[DFT (r2SCAN)] In3Pd2Rh [P4/mmm]: Rh 4d partial density of states at the Fermi level per eV per Rh atom = 0.88, Pd 4d partial density of states at the Fermi level per eV per Pd atom = 0.21, In 5s partial density of states at the Fermi level per eV per In atom = 0.058, In 5p partial density of states at the Fermi level per eV per In atom = 0.28
[B3LYP] langasite-type Ga3O14Si2Sr3Ta: computed band gap = 5.96 eV
[hybrid DFT (HSE06)] BiSiSe3 [R-3]: computed band gap energy E_g of the free-standing monolayer = 2.12 eV
[r²SCAN+SOC] MgGa2Te4 [P-42m]: spin splitting of the valence band = 6 meV, coefficient α of the SOC-induced valence-band spin splitting = 0.25 eV Å, CB spin splitting = 0.00 meV, conduction-band spin-splitting coefficient α = 0.30 eV Å
[HSE06+SOC] AsCd2Sb3Sn2 [C2], hole carriers: max. power factor/τ (T = 300 K) = 4.0 ×10¹⁰ W/(m K² s), max. power factor/τ (T = 600 K) = 14 ×10¹⁰ W/(m K² s), max. power factor/τ (T = 900 K) = 29 ×10¹⁰ W/(m K² s)
[r²SCAN+rVV10] Bi2O3 [Pa-3]: net spin moment = 0.00 μB/atom
[r²SCAN+U shifted to the HSE06 gap] CuMn2O24P6Ti3 [P1]: long-wavelength refractive index = 1.75, high-frequency relative permittivity = 3.05, index of refraction at 589 nm = 1.78, birefringence Δn at long wavelengths = 0.027, optical birefringence at 589 nm = 0.028, constringence = 37
[DFT-PBEsol] Li3TlI4 [Cmmm]: hole eff. mass (directional harmonic avg.) = 0.684 m₀, max. Γ phonon freq. (computed cell) = 255.6 cm⁻¹
[r²SCAN with HSE06 band edges] Ag2ZnIn2S5 [Cm], F on S's site, site 2a at 0.71 0 0.47: (+/-) defect level above the top of the valence band = 0.99 eV, (+/-) defect level below the bottom of the conduction band = 0.26 eV
[DFT (r2SCAN)] ScAu4 [I4/m]: a-axis resistivity at 300 K = 11 uOhm cm, resistivity parallel to c at 300 K = 11 uOhm cm
[hybrid DFT (HSE06)] zinc-blende InSb, (110)-oriented surface, top layer InSb, then InSb, from the bulk band edges: surface IP = 4.82 eV [observed: surface ionisation energy 4.77 eV (single crystal, (110) face, 300 K, p-type, 5e14 cm-3, photoelectric emission)]
[hybrid DFT (HSE06)] Cr3SBr4Cl3 [P3m1]: computed band gap = 2.74 eV
[DFT (r2SCAN)] CdO [Fm-3m], (001)-plane biaxial strain: +2.4%: wavenumber of the lowest-lying optical phonon at the Brillouin zone centre (negative if imaginary) = 198.2 cm⁻¹
[DFT (r2SCAN)] Ag6CaSn6 [Immm]: perceptual lightness L* = 87, CIELAB a* = -1, CIE b* = 2, chroma (C*_ab) = 2
[r²SCAN+SOC] L12 Pt3Zr [Pm-3m], hole carriers (remark: The undoped crystal's own electrons and holes change the coefficient by 10 μV/K or more up to 10²⁰ per cm³ at 300 K, up to 10²⁰ at 600 K and up to 10²⁰ at 900 K, and the second set's often at heavier doping and lower temperature too. Those values, of which some even have their sign reversed, hang on the overlap, and on giving electrons and holes the same relaxation time. HSE06 gives these bands no gap): Seebeck coefficient (1e+18 cm⁻³ doping, 600 K) = -20 uV/K, Seebeck coefficient (1e+19 cm⁻³ doping, 600 K) = -20 uV/K, Seebeck coefficient (1e+20 cm⁻³ doping, 600 K) = -17 uV/K, Seebeck coefficient (1e+21 cm⁻³ doping, 600 K) = 5 uV/K
[DFT (r2SCAN)] Ba2GaO5Sc [Imma], temp. 600 K: lattice component of thermal conductivity (κ_l) = 1.8 W/(m·K), isotope-pure lattice thermal conductivity (LTC) = 1.8 W/(m·K), lattice thermal conductivity κ_L for 100 nm grains = 1.6 W/(m·K), thermal diffusivity α (lattice only) = 0.69 mm²/s, C_V per unit volume = 2.57 MJ/(m³ K), heat-capacity-weighted relative anharmonic linewidth (% of phonon frequency) = 7.8
[r²SCAN with HSE06 band edges] O2ScSeY [P2_1/m], N at the Se position (remark: further charges may be stable): zero-phonon line for electron capture in charge state 0 = 2.34 eV, relaxation energy for electron capture in charge state 0 = 0.79 eV, average phonon energy ⟨ħω⟩ for electron trapping at a defect of charge 0 = 35 meV, lower limit of the Huang-Rhys parameter for electron capture at q = 0 = 22.6, classical electron capture barrier ΔE_b (initial charge 0) = 0.75 eV, luminescence band maximum for radiative capture of an electron by the defect with charge 0 = 1.54 eV
[DFT (r2SCAN)] ferroelectric orthorhombic HfO2: Frohlich mass (hole) = 2.3 m₀, m_e* (Fröhlich model) = 2.2 m₀
[DFT (r2SCAN)] Au6In4Sr [P-6]: ε_2^inter(0.5 eV) = 143, ε_2^inter(0.75 eV) = 87, ε_2^inter(1 eV) = 49, ε_2^inter(1.25 eV) = 33, ε_2^inter(1.5 eV) = 21, ε_2^inter(2 eV) = 12
[HSE06+D3(BJ)] Pt3SSe2Te3 [P3m1]: density of states N(E) averaged over approximately E_F ± 0.2 eV = 0.234 states/eV per atom, Voigt–Reuss–Hill shear modulus = 52.38 GPa, isotropic Young's modulus in the Voigt–Reuss–Hill (VRH) scheme = 130.3 GPa, C11 = 215.3 GPa, C12 = 69.10 GPa, C13 = 54.41 GPa
[r²SCAN+rVV10 with HSE06 band edges] MgAl2C2 (10-11) (P-3m1) on copper gallium diselenide (110) (I-42d): band offset VBM(film) − VBM(substrate) = 0.113 eV, band offset CBM(film) − CBM(substrate) = 1.28 eV
[r²SCAN+rVV10] NaAgCl5 [C2/c]: average volume per atom = 29.0 Å³ per atom
[DFT (r2SCAN)] FeIr3 [Pm-3m], (111) surface, ending in FeIr3 over FeIr3: scalar surface stress ½ Tr f (positive if tensile) = 3.6 N/m
[DFT (r2SCAN)] TmAgPb [P-62m]: unscreened free-carrier plasma energy ħω_p = 1.52 eV, minimum unscreened plasma energy over polarizations = 1.23 eV, position of the lowest plasmon resonance = 13.08 eV, solar absorptance of an opaque sample = 48 %, luminous transmittance T_lum for a 10 nm thin film = 19 %, spectral width of the indefinite-permittivity range = 0.00 eV